r²SCAN+rVV10 run on glassy tantalum bismuth oxide (Bi/(Ta+Bi) = 0.41) (remark: a learned potential made the glass; this method failed its lab check; its conductivities tend to be low) finished: Allen–Feldman thermal conductivity κAF at T = 100 K = 0.311 W m-1 K-1, Allen–Feldman thermal conductivity κAF at T = 150 K = 0.415 W m-1 K-1, Allen–Feldman thermal conductivity κAF at T = 200 K = 0.493 W m-1 K-1, Allen–Feldman thermal conductivity κAF at T = 250 K = 0.551 W m-1 K-1, Allen–Feldman thermal conductivity κAF at T = 400 K = 0.648 W m-1 K-1, Allen–Feldman thermal conductivity κAF at T = 500 K = 0.679 W m-1 K-1
r²SCAN+rVV10 run on glassy tin germanium indium oxide (Ge/(Sn+Ge+In) = 0.25, In/(Sn+Ge+In) = 0.14) (remark: a learned potential made the glass; this method failed its lab check; its conductivities tend to be low) finished: Allen–Feldman thermal conductivity κAF at T = 600 K = 0.905 W m-1 K-1
r²SCAN+rVV10 run on glassy SiN (atomic ratio Si:N = 54:46, 2.782 g/cm3) (remark: a learned potential made the glass; this method failed its lab check; its conductivities tend to be low) finished: Allen–Feldman thermal conductivity κAF at T = 600 K = 1.38 W m-1 K-1
r²SCAN+rVV10 run on glassy aluminum hafnium oxide (Hf/(Al+Hf) = 0.4) (remark: a learned potential made the glass; this method failed its lab check; its conductivities tend to be low) finished: Allen–Feldman thermal conductivity κAF at T = 600 K = 1.20 W m-1 K-1
r²SCAN+rVV10 run on amorphous Ga52Ge28Si20 oxide (remark: a learned potential made the glass; this method failed its lab check; its conductivities tend to be low) finished: Allen–Feldman thermal conductivity κAF at T = 600 K = 0.762 W m-1 K-1
r²SCAN+rVV10 run on glassy SiAlLaON (16.6 at.% Si, 12.1 at.% Al, 11.7 at.% La, 40.5 at.% O and 19 at.% N) (remark: a learned potential made the glass; this method failed its lab check; its conductivities tend to be low) finished: Allen–Feldman thermal conductivity κAF at T = 600 K = 0.961 W m-1 K-1
r²SCAN+rVV10 run on amorphous Al oxynitride with 47% N (remark: a learned potential made the glass; this method failed its lab check; its conductivities tend to be low) finished: Allen–Feldman thermal conductivity κAF at T = 600 K = 1.94 W m-1 K-1
r²SCAN+rVV10 run on glassy indium magnesium oxide (Mg/(In+Mg) = 0.09) (remark: a learned potential made the glass; this method failed its lab check; its conductivities tend to be low) finished: Allen–Feldman thermal conductivity κAF at T = 600 K = 0.906 W m-1 K-1
r²SCAN+rVV10 run on amorphous Hf95Al5 oxide (remark: a learned potential made the glass; this method failed its lab check; its conductivities tend to be low) finished: Allen–Feldman thermal conductivity κAF at T = 100 K = 0.406 W m-1 K-1, Allen–Feldman thermal conductivity κAF at T = 150 K = 0.562 W m-1 K-1, Allen–Feldman thermal conductivity κAF at T = 200 K = 0.683 W m-1 K-1, Allen–Feldman thermal conductivity κAF at T = 250 K = 0.773 W m-1 K-1, Allen–Feldman thermal conductivity κAF at T = 400 K = 0.920 W m-1 K-1, Allen–Feldman thermal conductivity κAF at T = 500 K = 0.966 W m-1 K-1
r²SCAN+rVV10 run on glassy silicon magnesium oxide (Mg/(Si+Mg) = 0.1) (remark: a learned potential made the glass; this method failed its lab check; its conductivities tend to be low) finished: Allen–Feldman thermal conductivity κAF at T = 100 K = 0.480 W m-1 K-1, Allen–Feldman thermal conductivity κAF at T = 150 K = 0.675 W m-1 K-1, Allen–Feldman thermal conductivity κAF at T = 200 K = 0.812 W m-1 K-1, Allen–Feldman thermal conductivity κAF at T = 250 K = 0.911 W m-1 K-1, Allen–Feldman thermal conductivity κAF at T = 400 K = 1.09 W m-1 K-1, Allen–Feldman thermal conductivity κAF at T = 500 K = 1.15 W m-1 K-1
r²SCAN+rVV10 run on glassy Si0.293C0.397N0.31:H (42 at.% H, 2.080 g/cm3) (remark: a learned potential made the glass; this method failed its lab check; its conductivities tend to be low) finished: Allen–Feldman thermal conductivity κAF at T = 100 K = 0.367 W m-1 K-1, Allen–Feldman thermal conductivity κAF at T = 150 K = 0.552 W m-1 K-1, Allen–Feldman thermal conductivity κAF at T = 200 K = 0.685 W m-1 K-1, Allen–Feldman thermal conductivity κAF at T = 250 K = 0.782 W m-1 K-1, Allen–Feldman thermal conductivity κAF at T = 400 K = 0.945 W m-1 K-1, Allen–Feldman thermal conductivity κAF at T = 500 K = 1.00 W m-1 K-1
r²SCAN+rVV10 run on amorphous Si53Mg47 oxynitride with 43% N (remark: a learned potential made the glass; this method failed its lab check; its conductivities tend to be low) finished: Allen–Feldman thermal conductivity κAF at T = 100 K = 0.514 W m-1 K-1, Allen–Feldman thermal conductivity κAF at T = 150 K = 0.777 W m-1 K-1, Allen–Feldman thermal conductivity κAF at T = 200 K = 0.963 W m-1 K-1, Allen–Feldman thermal conductivity κAF at T = 250 K = 1.09 W m-1 K-1, Allen–Feldman thermal conductivity κAF at T = 400 K = 1.31 W m-1 K-1, Allen–Feldman thermal conductivity κAF at T = 500 K = 1.38 W m-1 K-1
r²SCAN+rVV10 run on glassy P–Se–S (13 at.% P, 24 at.% Se and 63 at.% S) (remark: a learned potential made the glass; this method failed its lab check; its conductivities tend to be low) finished: Allen–Feldman thermal conductivity κAF at T = 100 K = 0.124 W m-1 K-1, Allen–Feldman thermal conductivity κAF at T = 150 K = 0.132 W m-1 K-1, Allen–Feldman thermal conductivity κAF at T = 200 K = 0.136 W m-1 K-1, Allen–Feldman thermal conductivity κAF at T = 250 K = 0.138 W m-1 K-1, Allen–Feldman thermal conductivity κAF at T = 400 K = 0.140 W m-1 K-1, Allen–Feldman thermal conductivity κAF at T = 500 K = 0.141 W m-1 K-1
r²SCAN+rVV10 run on glassy In–Se–S (16 at.% In, 73 at.% Se and 11 at.% S) (remark: a learned potential made the glass; this method failed its lab check; its conductivities tend to be low) finished: Allen–Feldman thermal conductivity κAF at T = 600 K = 0.152 W m-1 K-1
r²SCAN+rVV10 run on amorphous Hf70La30 oxynitride with 31% N (remark: a learned potential made the glass; this method failed its lab check; its conductivities tend to be low) finished: Allen–Feldman thermal conductivity κAF at T = 100 K = 0.405 W m-1 K-1, Allen–Feldman thermal conductivity κAF at T = 150 K = 0.539 W m-1 K-1, Allen–Feldman thermal conductivity κAF at T = 200 K = 0.639 W m-1 K-1, Allen–Feldman thermal conductivity κAF at T = 250 K = 0.709 W m-1 K-1, Allen–Feldman thermal conductivity κAF at T = 400 K = 0.820 W m-1 K-1, Allen–Feldman thermal conductivity κAF at T = 500 K = 0.854 W m-1 K-1
r²SCAN+rVV10 run on glassy hafnium titanium oxide (Hf0.65Ti0.35O2) (remark: a learned potential made the glass; this method failed its lab check; its conductivities tend to be low) finished: Allen–Feldman thermal conductivity κAF at T = 600 K = 1.08 W m-1 K-1
r²SCAN+rVV10 run on glassy Ge–Sb–S (30 at.% Ge, 33 at.% Sb and 37 at.% S) (remark: a learned potential made the glass; this method failed its lab check; its conductivities tend to be low) finished: Allen–Feldman thermal conductivity κAF at T = 100 K = 0.160 W m-1 K-1, Allen–Feldman thermal conductivity κAF at T = 150 K = 0.171 W m-1 K-1, Allen–Feldman thermal conductivity κAF at T = 200 K = 0.176 W m-1 K-1, Allen–Feldman thermal conductivity κAF at T = 250 K = 0.179 W m-1 K-1, Allen–Feldman thermal conductivity κAF at T = 400 K = 0.182 W m-1 K-1, Allen–Feldman thermal conductivity κAF at T = 500 K = 0.183 W m-1 K-1
r²SCAN+rVV10 run on glassy hafnium niobium titanium lanthanum oxide (Nb/(Hf+Nb+Ti+La) = 0.27, Ti/(Hf+Nb+Ti+La) = 0.23, La/(Hf+Nb+Ti+La) = 0.2) (remark: a learned potential made the glass; this method failed its lab check; its conductivities tend to be low) finished: Allen–Feldman thermal conductivity κAF at T = 600 K = 0.922 W m-1 K-1
r²SCAN+rVV10 run on glassy silicon barium oxide (Ba/(Si+Ba) = 0.34) (remark: a learned potential made the glass; this method failed its lab check; its conductivities tend to be low) finished: Allen–Feldman thermal conductivity κAF at T = 100 K = 0.312 W m-1 K-1, Allen–Feldman thermal conductivity κAF at T = 150 K = 0.398 W m-1 K-1, Allen–Feldman thermal conductivity κAF at T = 200 K = 0.459 W m-1 K-1, Allen–Feldman thermal conductivity κAF at T = 250 K = 0.503 W m-1 K-1, Allen–Feldman thermal conductivity κAF at T = 400 K = 0.586 W m-1 K-1, Allen–Feldman thermal conductivity κAF at T = 500 K = 0.617 W m-1 K-1
r²SCAN+rVV10 run on amorphous Ta51Al31Nb18 oxide (remark: a learned potential made the glass; this method failed its lab check; its conductivities tend to be low) finished: Allen–Feldman thermal conductivity κAF at T = 600 K = 0.850 W m-1 K-1
r²SCAN+rVV10 run on glassy SiAlON (29.8 at.% Si, 11 at.% Al, 24.8 at.% O and 34.3 at.% N) (remark: a learned potential made the glass; this method failed its lab check; its conductivities tend to be low) finished: Allen–Feldman thermal conductivity κAF at T = 100 K = 0.483 W m-1 K-1, Allen–Feldman thermal conductivity κAF at T = 150 K = 0.768 W m-1 K-1, Allen–Feldman thermal conductivity κAF at T = 200 K = 0.986 W m-1 K-1, Allen–Feldman thermal conductivity κAF at T = 250 K = 1.15 W m-1 K-1, Allen–Feldman thermal conductivity κAF at T = 400 K = 1.44 W m-1 K-1, Allen–Feldman thermal conductivity κAF at T = 500 K = 1.54 W m-1 K-1
r²SCAN+rVV10 run on glassy Ge–Se–S (7 at.% Ge, 68 at.% Se and 25 at.% S) (remark: a learned potential made the glass; this method failed its lab check; its conductivities tend to be low) finished: Allen–Feldman thermal conductivity κAF at T = 100 K = 0.119 W m-1 K-1, Allen–Feldman thermal conductivity κAF at T = 150 K = 0.124 W m-1 K-1, Allen–Feldman thermal conductivity κAF at T = 200 K = 0.126 W m-1 K-1, Allen–Feldman thermal conductivity κAF at T = 250 K = 0.127 W m-1 K-1, Allen–Feldman thermal conductivity κAF at T = 400 K = 0.128 W m-1 K-1, Allen–Feldman thermal conductivity κAF at T = 500 K = 0.128 W m-1 K-1
r²SCAN+rVV10 run on glassy lanthanum tantalum silicon hafnium oxide (Ta/(La+Ta+Si+Hf) = 0.25, Si/(La+Ta+Si+Hf) = 0.21, Hf/(La+Ta+Si+Hf) = 0.1) (remark: a learned potential made the glass; this method failed its lab check; its conductivities tend to be low) finished: Allen–Feldman thermal conductivity κAF at T = 100 K = 0.348 W m-1 K-1, Allen–Feldman thermal conductivity κAF at T = 150 K = 0.455 W m-1 K-1, Allen–Feldman thermal conductivity κAF at T = 200 K = 0.529 W m-1 K-1, Allen–Feldman thermal conductivity κAF at T = 250 K = 0.581 W m-1 K-1, Allen–Feldman thermal conductivity κAF at T = 400 K = 0.665 W m-1 K-1, Allen–Feldman thermal conductivity κAF at T = 500 K = 0.692 W m-1 K-1
r²SCAN+rVV10 run on glassy Ge–Te–Se (34 at.% Ge, 16 at.% Te and 50 at.% Se) (remark: a learned potential made the glass; this method failed its lab check; its conductivities tend to be low) finished: Allen–Feldman thermal conductivity κAF at T = 100 K = 0.133 W m-1 K-1, Allen–Feldman thermal conductivity κAF at T = 150 K = 0.141 W m-1 K-1, Allen–Feldman thermal conductivity κAF at T = 200 K = 0.145 W m-1 K-1, Allen–Feldman thermal conductivity κAF at T = 250 K = 0.146 W m-1 K-1, Allen–Feldman thermal conductivity κAF at T = 400 K = 0.149 W m-1 K-1, Allen–Feldman thermal conductivity κAF at T = 500 K = 0.149 W m-1 K-1